Y3InO [Pm-3m]; DFT (PBEsol); intrinsic (phonon-limited) resistivity along the easy transport direction at room temperature 23.75 uOhm cm; ratio of the largest to the smallest principal resistivity 1.00; ρph(77 K) from Ziman's resistivity formula 3.30 uOhm cm; phonon-limited (1/ρ)(dρ/dT) at room temperature 0.38 % per K; Drude transport lifetime τtr at room temperature 13.5 fs; PBEsol plasma energy 3.90 eV
Li3PdH3 [P4/mmm]; r2SCAN meta-GGA; intrinsic (phonon-limited) resistivity along the easy transport direction at room temperature 10.90 uOhm cm; ratio of the largest to the smallest principal resistivity 100.15; ρph(77 K) from Ziman's formula with r2SCAN 1.10 uOhm cm; temperature coefficient of resistivity (TCR) due to electron-phonon scattering at room temperature, calculated with r2SCAN 0.583 % per K; τ_Drude (300 K, r2SCAN) 48.2 fs; ħω_p (r²SCAN) 2.50 eV
Al2Co3Si [P-3m1]; DFT (PBEsol); intrinsic (phonon-limited) resistivity along the easy transport direction at room temperature 5.26 uOhm cm; mean current spin polarization ⟨P⟩ (e-ph scattering only) -50 %; magnitude of the average transport spin polarization (electron–phonon scattering only) 50 %; maximum current spin polarization in any direction (electron–phonon scattering only) 51 %
CrB-type calcium monosilicide; DFT (PBEsol); intrinsic (phonon-limited) resistivity along the easy transport direction at room temperature 20.66 uOhm cm; ratio of the largest to the smallest principal resistivity 2.71; resistivity of a square wire of width 8 nm at room temperature 35.4 uOhm cm
AlLiZn2 [P-6m2]; r2SCAN meta-GGA; intrinsic (phonon-limited) resistivity along the easy transport direction at room temperature 9.47 uOhm cm; ratio of the largest to the smallest principal resistivity 1.79; ρph(77 K) from Ziman's formula with r2SCAN 1.99 uOhm cm; temperature coefficient of resistivity (TCR) due to electron-phonon scattering at room temperature, calculated with r2SCAN 0.36 % per K; τ_Drude (300 K, r2SCAN) 7.3 fs; ħω_p (r²SCAN) 7.79 eV
Yb2SnGe2 [P4/mbm]; r2SCAN meta-GGA; intrinsic (phonon-limited) resistivity along the easy transport direction at room temperature 38.24 uOhm cm
L10 PtZn; DFT (PBEsol); intrinsic (phonon-limited) resistivity along the easy transport direction at room temperature 2.39 uOhm cm; ratio of the largest to the smallest principal resistivity 1.50; resistivity of a square wire of width 8 nm at room temperature 12.3 uOhm cm
SbTiZr [P4/nmm]; DFT (PBEsol); intrinsic (phonon-limited) resistivity along the easy transport direction at room temperature 20.23 uOhm cm; ratio of the largest to the smallest principal resistivity 2.80; resistivity of a square wire of width 8 nm at room temperature 37.1 uOhm cm
Au2RbSb2Sr [P-3m1]; DFT (PBEsol); intrinsic (phonon-limited) resistivity along the easy transport direction at room temperature 14.23 uOhm cm; ratio of the largest to the smallest principal resistivity 775.05; ρph(77 K) from Ziman's resistivity formula 4.41 uOhm cm; phonon-limited (1/ρ)(dρ/dT) at room temperature 0.345 % per K; Drude transport lifetime τtr at room temperature 19.1 fs; PBEsol plasma energy 3.46 eV
C3InTi4 [R-3m]; DFT (PBEsol); intrinsic (phonon-limited) resistivity along the easy transport direction at room temperature 13.84 uOhm cm; ratio of the largest to the smallest principal resistivity 1.95; ρph(77 K) from Ziman's resistivity formula 1.24 uOhm cm; phonon-limited (1/ρ)(dρ/dT) at room temperature 0.46 % per K; Drude transport lifetime τtr at room temperature 30.5 fs; PBEsol plasma energy 3.12 eV
IrLi [P-6m2]; r2SCAN meta-GGA; intrinsic (phonon-limited) resistivity along the easy transport direction at room temperature 6.66 uOhm cm; ratio of the largest to the smallest principal resistivity 286.08; ρph(77 K) from Ziman's formula with r2SCAN 1.76 uOhm cm; temperature coefficient of resistivity (TCR) due to electron-phonon scattering at room temperature, calculated with r2SCAN 0.35 % per K; τ_Drude (300 K, r2SCAN) 9.4 fs; ħω_p (r²SCAN) 7.23 eV
Hf2CuSb3 [P-4m2]; r2SCAN meta-GGA; intrinsic (phonon-limited) resistivity along the easy transport direction at room temperature 33.07 uOhm cm
RhZn2 [Cmcm]; DFT (PBEsol); intrinsic (phonon-limited) resistivity along the easy transport direction at room temperature 3.92 uOhm cm; ratio of the largest to the smallest principal resistivity 3.19; ρph(77 K) from Ziman's resistivity formula 1.16 uOhm cm; phonon-limited (1/ρ)(dρ/dT) at room temperature 0.36 % per K; Drude transport lifetime τtr at room temperature 27.1 fs; PBEsol plasma energy 5.09 eV
Al5LaNi2 [Immm]; r2SCAN meta-GGA; intrinsic (phonon-limited) resistivity along the easy transport direction at room temperature 9.22 uOhm cm; ratio of the largest to the smallest principal resistivity 1.56; ρph(77 K) from Ziman's formula with r2SCAN 1.47 uOhm cm; temperature coefficient of resistivity (TCR) due to electron-phonon scattering at room temperature, calculated with r2SCAN 0.381 % per K; τ_Drude (300 K, r2SCAN) 18.1 fs; ħω_p (r²SCAN) 4.88 eV
Hf3NiTe2Zr3 [P-62m]; DFT (PBEsol); intrinsic (phonon-limited) resistivity along the easy transport direction at room temperature 13.70 uOhm cm; ratio of the largest to the smallest principal resistivity 21.25; ρph(77 K) from Ziman's resistivity formula 6.22 uOhm cm; phonon-limited (1/ρ)(dρ/dT) at room temperature 0.36 % per K; Drude transport lifetime τtr at room temperature 15.7 fs; PBEsol plasma energy 2.88 eV
AuCuPdZn [Pmmm]; DFT (PBEsol); intrinsic (phonon-limited) resistivity along the easy transport direction at room temperature 3.81 uOhm cm; ratio of the largest to the smallest principal resistivity 2.31; ρph(77 K) from Ziman's resistivity formula 0.93 uOhm cm; phonon-limited (1/ρ)(dρ/dT) at room temperature 0.35 % per K; Drude transport lifetime τtr at room temperature 29.2 fs; PBEsol plasma energy 5.82 eV
rhombohedral Ni3Se2 [R32]; r2SCAN meta-GGA; intrinsic (phonon-limited) resistivity along the easy transport direction at room temperature 16.15 uOhm cm
Hf2B2Bi [P-6m2]; DFT (PBEsol); intrinsic (phonon-limited) resistivity along the easy transport direction at room temperature 14.21 uOhm cm; ratio of the largest to the smallest principal resistivity 2.88; resistivity of a square wire of width 8 nm at room temperature 23.6 uOhm cm
GaYb [Pm-3m]; DFT (PBEsol); intrinsic (phonon-limited) resistivity along the easy transport direction at room temperature 18.24 uOhm cm; ratio of the largest to the smallest principal resistivity 1.00; ρph(77 K) from Ziman's resistivity formula 3.70 uOhm cm; phonon-limited (1/ρ)(dρ/dT) at room temperature 0.346 % per K; Drude transport lifetime τtr at room temperature 13.2 fs; PBEsol plasma energy 4.51 eV
Al4Ir2OsRh [P4/mmm]; DFT (PBEsol); intrinsic (phonon-limited) resistivity along the easy transport direction at room temperature 2.81 uOhm cm; ratio of the largest to the smallest principal resistivity 1.06; resistivity of a square wire of width 8 nm at room temperature 17.9 uOhm cm
L12 AlZr3; DFT (PBEsol); intrinsic (phonon-limited) resistivity along the easy transport direction at room temperature 32.41 uOhm cm; ratio of the largest to the smallest principal resistivity 1.00; ρph(77 K) from Ziman's resistivity formula 5.07 uOhm cm; phonon-limited (1/ρ)(dρ/dT) at room temperature 0.36 % per K; Drude transport lifetime τtr at room temperature 10.5 fs; PBEsol plasma energy 3.80 eV
Al2LaSi2 [P-3m1]; r2SCAN meta-GGA; intrinsic (phonon-limited) resistivity along the easy transport direction at room temperature 14.79 uOhm cm
Al2LuSi2 [P-3m1]; DFT (PBEsol); intrinsic (phonon-limited) resistivity along the easy transport direction at room temperature 8.37 uOhm cm; ratio of the largest to the smallest principal resistivity 10.82; ρph(77 K) from Ziman's resistivity formula 1.69 uOhm cm; phonon-limited (1/ρ)(dρ/dT) at room temperature 0.38 % per K; Drude transport lifetime τtr at room temperature 16.3 fs; PBEsol plasma energy 5.00 eV
As2Ti3Zr [P4/mmm]; r2SCAN meta-GGA; intrinsic (phonon-limited) resistivity along the easy transport direction at room temperature 18.73 uOhm cm; ratio of the largest to the smallest principal resistivity 3.77; ρph(77 K) from Ziman's formula with r2SCAN 2.71 uOhm cm; temperature coefficient of resistivity (TCR) due to electron-phonon scattering at room temperature, calculated with r2SCAN 0.387 % per K; τ_Drude (300 K, r2SCAN) 16.6 fs; ħω_p (r²SCAN) 3.45 eV
CuYZn [Imm2]; r2SCAN meta-GGA; intrinsic (phonon-limited) resistivity along the easy transport direction at room temperature 29.95 uOhm cm; ratio of the largest to the smallest principal resistivity 2.19; ρph(77 K) from Ziman's formula with r2SCAN 8.54 uOhm cm; temperature coefficient of resistivity (TCR) due to electron-phonon scattering at room temperature, calculated with r2SCAN 0.348 % per K; τ_Drude (300 K, r2SCAN) 7.1 fs; ħω_p (r²SCAN) 3.99 eV
MgPd2Zn [P4/mmm]; DFT (PBEsol); intrinsic (phonon-limited) resistivity along the easy transport direction at room temperature 3.17 uOhm cm; ratio of the largest to the smallest principal resistivity 1.93; ρph(77 K) from Ziman's resistivity formula 0.82 uOhm cm; phonon-limited (1/ρ)(dρ/dT) at room temperature 0.36 % per K; Drude transport lifetime τtr at room temperature 28.0 fs; PBEsol plasma energy 6.12 eV
Na2Rb [P4/nmm]; r2SCAN meta-GGA; intrinsic (phonon-limited) resistivity along the easy transport direction at room temperature 16.73 uOhm cm; ratio of the largest to the smallest principal resistivity 1.74; ρph(77 K) from Ziman's formula with r2SCAN 4.49 uOhm cm; temperature coefficient of resistivity (TCR) due to electron-phonon scattering at room temperature, calculated with r2SCAN 0.339 % per K; τ_Drude (300 K, r2SCAN) 18.0 fs; ħω_p (r²SCAN) 3.73 eV
Ta2AlC MAX phase [P63/mmc]; DFT (PBEsol); intrinsic (phonon-limited) resistivity along the easy transport direction at room temperature 9.56 uOhm cm; ratio of the largest to the smallest principal resistivity 5.08; resistivity of a square wire of width 8 nm at room temperature 18.1 uOhm cm
Cu4RbS2Te [P4/mmm]; r2SCAN meta-GGA; intrinsic (phonon-limited) resistivity along the easy transport direction at room temperature 29.49 uOhm cm; ratio of the largest to the smallest principal resistivity 18.62; ρph(77 K) from Ziman's formula with r2SCAN 8.38 uOhm cm; temperature coefficient of resistivity (TCR) due to electron-phonon scattering at room temperature, calculated with r2SCAN 0.35 % per K; τ_Drude (300 K, r2SCAN) 17.1 fs; ħω_p (r²SCAN) 2.58 eV
AlB2-type lutetium diboride; DFT (PBEsol); intrinsic (phonon-limited) resistivity along the easy transport direction at room temperature 9.01 uOhm cm; ratio of the largest to the smallest principal resistivity 1.13; resistivity of a square wire of width 8 nm at room temperature 19.7 uOhm cm
Br2PY2 [P-3m1]; r2SCAN meta-GGA; intrinsic (phonon-limited) resistivity along the easy transport direction at room temperature 21.63 uOhm cm; ratio of the largest to the smallest principal resistivity 89.98; ρph(77 K) from Ziman's formula with r2SCAN 4.96 uOhm cm; temperature coefficient of resistivity (TCR) due to electron-phonon scattering at room temperature, calculated with r2SCAN 0.367 % per K; τ_Drude (300 K, r2SCAN) 14.0 fs; ħω_p (r²SCAN) 3.29 eV
AlC2GeTi4 [P-6m2]; DFT (PBEsol); intrinsic (phonon-limited) resistivity along the easy transport direction at room temperature 14.62 uOhm cm; ratio of the largest to the smallest principal resistivity 1.86; ρph(77 K) from Ziman's resistivity formula 1.44 uOhm cm; phonon-limited (1/ρ)(dρ/dT) at room temperature 0.44 % per K; Drude transport lifetime τtr at room temperature 22.1 fs; PBEsol plasma energy 3.58 eV